Simulation summary

## BaSrAg2As2 in No. 164, conduction electrons
HSE06 + SOC results
highest power factor over relaxation time (300 K): 21 ×10¹⁰ W/(m K² s)
highest power factor over relaxation time (600 K): 45 ×10¹⁰ W/(m K² s)
highest power factor over relaxation time (900 K): 70 ×10¹⁰ W/(m K² s)

## beta-hafnium molybdate in No. 15, conduction electrons
HSE06 + SOC results
highest power factor over relaxation time (300 K): 6.3 ×10¹⁰ W/(m K² s)
highest power factor over relaxation time (600 K): 15 ×10¹⁰ W/(m K² s)
highest power factor over relaxation time (900 K): 19 ×10¹⁰ W/(m K² s)

## Ba3Sc2O5Se in No. 123, hole-type charge carriers
HSE06 + SOC results
highest power factor over relaxation time (300 K): 5.1 ×10¹⁰ W/(m K² s)
highest power factor over relaxation time (600 K): 19 ×10¹⁰ W/(m K² s)
highest power factor over relaxation time (900 K): 32 ×10¹⁰ W/(m K² s)

## Nd4O4Se3 in No. 38, conduction electrons
hybrid DFT (HSE06) results
highest power factor over relaxation time (300 K): 14 ×10¹⁰ W/(m K² s)
highest power factor over relaxation time (600 K): 42 ×10¹⁰ W/(m K² s)
highest power factor over relaxation time (900 K): 71 ×10¹⁰ W/(m K² s)

## IrAsP in No. 14, hole-type charge carriers
HSE06 + SOC results
highest power factor over relaxation time (300 K): 14 ×10¹⁰ W/(m K² s)
highest power factor over relaxation time (600 K): 41 ×10¹⁰ W/(m K² s)
highest power factor over relaxation time (900 K): 69 ×10¹⁰ W/(m K² s)

## MgTiN2 in No. 166, hole-type charge carriers
HSE06 + SOC results
highest power factor over relaxation time (with a coefficient of at least 100 microvolt per K, 300 K): 8.7 ×10¹⁰ W/(m K² s)
highest power factor over relaxation time (with a coefficient of at least 100 microvolt per K, 600 K): 32 ×10¹⁰ W/(m K² s)

## Hf2Ni2GaBi in No. 122, hole-type charge carriers
r2SCAN + SOC results
remark: The undoped crystal's own electrons and holes change the coefficient by 10 μV/K or more up to 10¹⁹ per cm³ at 600 K and up to 10²⁰ at 900 K, and the second set's often at heavier doping and lower temperature too. Those values, of which some even have their sign reversed, hang on the gap, and on giving electrons and holes the same relaxation time. HSE06 gives these bands a gap of 0.42 eV
highest power factor over relaxation time (300 K): 17 ×10¹⁰ W/(m K² s)
highest power factor over relaxation time (600 K): 39 ×10¹⁰ W/(m K² s)
highest power factor over relaxation time (900 K): 53 ×10¹⁰ W/(m K² s)

## Dion–Jacobson CsNdTa2O7 in No. 123, hole-type charge carriers
r2SCAN + SOC results
highest power factor over relaxation time (300 K): 12 ×10¹⁰ W/(m K² s)
highest power factor over relaxation time (600 K): 28 ×10¹⁰ W/(m K² s)
highest power factor over relaxation time (900 K): 37 ×10¹⁰ W/(m K² s)

## Na3BeAlSi2O8 in P21212, holes
HSE06 + SOC results
highest power factor over relaxation time (300 K): 24 ×10¹⁰ W/(m K² s)
highest power factor over relaxation time (600 K): 23 ×10¹⁰ W/(m K² s)
highest power factor over relaxation time (900 K): 20 ×10¹⁰ W/(m K² s)

## tin(II) chloride phosphate in No. 40, hole-type charge carriers
r2SCAN + SOC results
highest power factor over relaxation time (300 K): 9.6 ×10¹⁰ W/(m K² s)
highest power factor over relaxation time (600 K): 26 ×10¹⁰ W/(m K² s)
highest power factor over relaxation time (900 K): 40 ×10¹⁰ W/(m K² s)

## MgCdSi2P4 in No. 82, conduction electrons
r2SCAN + SOC results
highest power factor over relaxation time (with a coefficient of at least 100 microvolt per K, 300 K): 2.7 ×10¹⁰ W/(m K² s)
highest power factor over relaxation time (with a coefficient of at least 100 microvolt per K, 600 K): 22 ×10¹⁰ W/(m K² s)

## Sr3(BO3)P in No. 194, hole-type charge carriers
HSE06 + SOC results
highest power factor over relaxation time (300 K): 30 ×10¹⁰ W/(m K² s)
highest power factor over relaxation time (600 K): 44 ×10¹⁰ W/(m K² s)

## CaSnTeO6 in No. 149, hole-type charge carriers
r2SCAN + SOC results
remark: The holes are so heavy that they may hop rather than move in bands, which the calculation assumes
highest power factor over relaxation time (300 K): 14 ×10¹⁰ W/(m K² s)
highest power factor over relaxation time (600 K): 18 ×10¹⁰ W/(m K² s)
highest power factor over relaxation time (900 K): 19 ×10¹⁰ W/(m K² s)

## half-Heusler TaPtGa, hole-type charge carriers
HSE06 + SOC results
highest power factor over relaxation time (300 K): 24 ×10¹⁰ W/(m K² s)
highest power factor over relaxation time (600 K): 65 ×10¹⁰ W/(m K² s)
highest power factor over relaxation time (900 K): 110 ×10¹⁰ W/(m K² s)

## Ba2Ca2P2O in I4/mmm, holes
r2SCAN + SOC results
remark: The undoped crystal's own electrons and holes change the coefficient by 10 μV/K or more up to 10¹⁸ per cm³ at 900 K, and the second set's often at heavier doping and lower temperature too. Those values hang on the gap, and on giving electrons and holes the same relaxation time. r2SCAN usually makes a gap too narrow. HSE06 gives these bands a gap of 1.09 eV
highest power factor over relaxation time (with a coefficient of at least 100 microvolt per K, 300 K): 6.2 ×10¹⁰ W/(m K² s)

## Cs2LiNbS4 in No. 2, conduction electrons
r2SCAN + SOC results
highest power factor over relaxation time (300 K): 7.0 ×10¹⁰ W/(m K² s)
highest power factor over relaxation time (600 K): 11 ×10¹⁰ W/(m K² s)
highest power factor over relaxation time (900 K): 12 ×10¹⁰ W/(m K² s)

## SrGaAlS4 in No. 125, conduction electrons
HSE06 + SOC results
highest power factor over relaxation time (300 K): 2.8 ×10¹⁰ W/(m K² s)
highest power factor over relaxation time (600 K): 11 ×10¹⁰ W/(m K² s)
highest power factor over relaxation time (900 K): 21 ×10¹⁰ W/(m K² s)

## molybdenum disulfide in No. 194, hole-type charge carriers
HSE06 + SOC results
highest power factor over relaxation time (900 K): 34 ×10¹⁰ W/(m K² s)

## cubic double perovskite Ba2BiSbO6, conduction electrons
r2SCAN + SOC results
highest power factor over relaxation time (300 K): 10 ×10¹⁰ W/(m K² s)
highest power factor over relaxation time (600 K): 31 ×10¹⁰ W/(m K² s)
highest power factor over relaxation time (900 K): 54 ×10¹⁰ W/(m K² s)

## ordered In0.125Ga0.875As in No. 216, conduction electrons
r2SCAN + SOC results
remark: The undoped crystal's own electrons and holes change the coefficient by 10 μV/K or more up to 10¹⁸ per cm³ at 900 K, and the second set's often at heavier doping and lower temperature too. Those values hang on the gap, and on giving electrons and holes the same relaxation time. r2SCAN usually makes a gap too narrow. HSE06 gives these bands a gap of 1.00 eV
highest power factor over relaxation time (300 K): 0.79 ×10¹⁰ W/(m K² s)
highest power factor over relaxation time (600 K): 6.3 ×10¹⁰ W/(m K² s)
highest power factor over relaxation time (900 K): 21 ×10¹⁰ W/(m K² s)

## ordered In0.25Al0.75As in No. 215, conduction electrons
HSE06 + SOC results
highest power factor over relaxation time (with a coefficient of at least 100 microvolt per K, 300 K): 9.8 ×10¹⁰ W/(m K² s)
highest power factor over relaxation time (with a coefficient of at least 100 microvolt per K, 600 K): 37 ×10¹⁰ W/(m K² s)

## Sr3Se2S in No. 164, hole-type charge carriers
HSE06 + SOC results
highest power factor over relaxation time (300 K): 5.7 ×10¹⁰ W/(m K² s)
highest power factor over relaxation time (600 K): 14 ×10¹⁰ W/(m K² s)
highest power factor over relaxation time (900 K): 23 ×10¹⁰ W/(m K² s)

## MgHgSeS in No. 160, hole-type charge carriers
r2SCAN + SOC results
remark: The undoped crystal's own electrons and holes change the coefficient by 10 μV/K or more up to 10¹⁸ per cm³ at 900 K, and the second set's often at heavier doping and lower temperature too. Those values hang on the gap, and on giving electrons and holes the same relaxation time. r2SCAN usually makes a gap too narrow. HSE06 gives these bands a gap of 1.12 eV
highest power factor over relaxation time (300 K): 6.6 ×10¹⁰ W/(m K² s)
highest power factor over relaxation time (600 K): 21 ×10¹⁰ W/(m K² s)
highest power factor over relaxation time (900 K): 36 ×10¹⁰ W/(m K² s)

## ordered Mg0.5Zn0.5Te in No. 160, hole-type charge carriers
r2SCAN + SOC results
highest power factor over relaxation time (300 K): 6.6 ×10¹⁰ W/(m K² s)
highest power factor over relaxation time (600 K): 19 ×10¹⁰ W/(m K² s)
highest power factor over relaxation time (900 K): 33 ×10¹⁰ W/(m K² s)